DFT results

rhombohedral Nb2Mn3Pt (space group R-3m); r²SCAN; resistivity times mean free path along worst axis 23.9 ×10⁻¹⁶ Ω m²